Calculated properties

With PET-MAD-S 1.6 (machine-learned potential), we obtain for YLuN2 (space group P4/mmm) a volume of the unit cell (Z = 1) of 55.93 Å³.
With r2SCAN, we obtain for LaY2Co6 (space group P6/mmm) a volume of the unit cell of 164.8 Å³ and a number of formula units Z of 1.
Calculations on Sr2GaTaO6 (space group I4/m) with r2SCAN yield a volume of the unit cell of 245.2 Å³ and a number of formula units Z of 2.
With r²SCAN+U, we obtain for HgMn3O6 (space group P2/m) a volume of the unit cell of 254.2 Å³ and a number of formula units Z of 2.
Calculations on MgZnSn2As4 (space group I-4) with HSE12s+SOC yield a volume of the unit cell of 424.5 Å³ and a number of atoms in the cell of 16.
With HSEsol, we obtain for Cr2Ni (space group Fmmm) a volume of the unit cell of 126.6 Å³, a number of formula units Z of 4 and a volume per atom of 10.55 Å³.
With HSE12s, we obtain for Cu2Au3Sn (space group Cmmm) a volume of the unit cell (12 atoms) of 200.9 Å³.
With PBEsol, we obtain for AlSiCN (space group P3m1) a volume of the unit cell of 41.71 Å³ and a number of atoms in the cell of 4.
With PET-OMat-S (machine-learned potential), we obtain for TmHg (space group Pm-3m) a volume of the unit cell of 49.58 Å³ and a number of formula units Z of 1.
With LDA, we obtain for HfTe2 (space group P-3m1) a volume of the unit cell (Z = 1) of 82.94 Å³ and a volume per atom of 27.65 Å³.
With r2SCAN, we obtain for Ruddlesden-Popper Ca3Ru2O7 a volume of the unit cell of 579.8 Å³ and a number of formula units Z of 4.
With MACE-MPA-0+D3(BJ) (machine-learned potential), we obtain for CO2 (space group I-42d) a volume of the unit cell of 94.64 Å³ and a number of formula units Z of 4.
Calculations on YMg4Ni (space group Pmma) with r2SCAN yield a volume of the unit cell (12 atoms) of 257.4 Å³.
Calculations on GeMoO4 (space group I41md) with r2SCAN yield a volume of the unit cell (24 atoms) of 249.4 Å³.
Calculations on InAl5Sb5As (space group Pm) with PET-MAD-S 1.6 (machine-learned potential) yield a volume of the unit cell (12 atoms) of 351.2 Å³.
Calculations on Cd2CoWO6 (space group P21/c) with r²SCAN+U yield a volume of the unit cell (Z = 2) of 229.6 Å³.